DFT results

Formula & Space group & System & Method & Remark & Result \\
\hline
In3Ca & Pm-3m & - & hybrid DFT (HSE06) & - & lowest zone-centre optic mode frequency (negative when imaginary) 74.06 cm-1 \\
Ir8Co & I4/mmm & - & DFT (r2SCAN) & - & total DOS at the Fermi energy calculated with SOC 0.92 per eV per atom; spin-orbit-corrected cohesive energy E_coh 6.18 eV per atom \\
GeSiC(010) surface & Cm & 9.9 Å film & optB88-vdW & doubtful: the cells may differ in a second way, such as a distortion that only some of them made, so their differences needn't come from the stated change & DOS within ~0.2 eV of E_F 0.166 states/eV per atom \\
Ca2BN2H & Pnma & - & DFT (r2SCAN) & - & calculated min. direct gap 3.64 eV \\
AgRh15Mn16Si16 & Cm & - & DFT (r2SCAN) & - & bulk modulus 154 GPa \\
Ni3Ca2As & R-3m & - & hybrid DFT (HSE06) & - & DOS within ~0.2 eV of E_F 0.371 states/eV per atom \\
Ho4Ni2InGe4 & C2/m & - & DFT (r2SCAN) & - & elastic constant C11 179 GPa; elastic constant C12 71.2 GPa; elastic constant C13 40.1 GPa; elastic constant C22 179 GPa; elastic constant C23 62.3 GPa; elastic constant C33 186 GPa \\
KSb & P21/c & Te on Sb's site, site 4e at 0.32 0.6 0.29, in the growth that favours it most & r2SCAN+rVV10 with HSE06 band edges & - & formation energy ΔE_f with the Fermi level at the center of the bandgap 1.18 eV \\
chalcopyrite copper aluminum disulfide & I-42d & conduction-band electrons & PBEsol on HSE06 bands & - & drift mobility at 300 K 360 cm2/V·s; 300 K thermoelectric weighted mobility (μ_W) 150 cm2/V·s; diffusion constant at 300 K 9.3 cm²/s; momentum relaxation time at 300 K 75 fs; percentage of resistivity due to acoustic-phonon scattering, rounded to the nearest 5 percent 5; conductivity mass (300 K) 0.37 m_e \\
Au2CuMg4 & R-3m & - & DFT (r2SCAN) & - & bulk modulus 73 GPa \\
Al2PAs & P3m1 & +2.4% biaxial strain in the (0001) plane & GFN1-xTB (tight binding) & - & lowest zone-centre optic mode frequency (negative when imaginary) 70.89 cm-1 \\
Mn2LaBaS5 & P4/mmm & - & r2SCAN+rVV10 & not the ground state & DOS within ~0.4 eV of E_F 0.154 states/eV per atom; spin polarisation in the vicinity of the Fermi level 97.03 %; largest on-site spin moment 4.072 μ_B \\
AlGa2Zn8 & C2/m & - & DFT (r2SCAN) & - & Al quadrupolar coupling constant C_Q (absolute value) 7.32 MHz; max. NQR freq. (Al) 2.09 MHz \\
film of ScPt3(110) (Pm-3m) on V2C(010) (Pbcn) & - & - & r2SCAN+rVV10 & - & interface separation energy 4.53 J m-2; shortest distance across the interface 2.01 Å; work function difference (ScPt3 minus V2C) 1.05 eV \\
Sc6WO12 & R-3 & - & DFT (r2SCAN) & - & modulus of rigidity 83.4 GPa; Young modulus 217 GPa; Poisson's ratio 0.30; crystal density 4.98 g/cm^3; modulus of hydrostatic compression 181 GPa; Ranganathan–Ostoja-Starzewski anisotropy index 0.56 \\
D019 Mn3Ga & P63/mmc & - & r2SCAN+DMFT at 600 K with a fixed double counting & - & relative DMFT spectral weight of the magnetic ions at the poorer gap edge (taken as 0 for no gap or a gap set by a wide band) 0.00 % \\
AlIr4La2Si3 & P-4m2 & - & DFT (r2SCAN) & - & density of states at the Fermi energy 0.62 per eV per atom \\
KC3O3 & Fddd & - & DFT (r2SCAN) & - & n(K 3p) per atom summed over filled states 6.0; mean energy of the filled potassium 3p states measured from the valence band edge -11.97 eV; n(C 2p) per atom summed over filled states 2.0; mean energy of the filled carbon 2p states measured from the valence band edge -6.24 eV; n(O 2p) per atom summed over filled states 4.6; mean energy of the filled oxygen 2p states measured from the valence band edge -3.93 eV \\
CoAc2CaO6 & P21/c & - & r2SCAN+U & - & AFM ordering temperature (T_N) 1.4 K; molecular-field ordering temperature 1.8 K; paramagnetic Curie temperature θ_p -0.71 K; magnon bandwidth W 1.4 meV; max. magnon speed 0.55 km s⁻¹; minimum spin-wave velocity 0.32 km s⁻¹ \\
La6Sb3As2Te & C2/m & - & r2SCAN+rVV10 & - & tellurium 5s density of states at the Fermi energy per eV per tellurium atom 0.001; tellurium 5p density of states at the Fermi energy per eV per tellurium atom 0.040 \\
Sm2Co7B3 & P6/mmm & (10-11) surface, ending in CoB over 3 Co & DFT (r2SCAN) & - & vacuum work function 4.10 eV \\
Rh5Ta4Sb5(120) surface & I-4 & outermost layer Rh5Ta4Sb5, subsurface Rh5Ta4Sb5 & DFT (r2SCAN) & - & vertical relaxation of surface tantalum (negative towards the centre of the slab) -0.13 Å \\
PuNpK2N4 & P2/m & - & r2SCAN shifted to the HSE06 gap & - & calculated blueshift of the absorption onset from the bandgap 0.11 eV; E_onset (direct absorption, α = 10/μm) 1.63 eV; coefficient of direct absorption for 589 nm light 15 per μm; ideal solar conversion efficiency of a 0.5 micron thick PV cell without phonon-assisted absorption 29.8 % \\
NpSrK2Se4 & P2/m & - & r2SCAN+rVV10 & - & average QTAIM charge of K 0.80 e; average QTAIM charge of Sr 1.49 e; average QTAIM charge of Np 1.94 e; average QTAIM charge of Se -1.26 e \\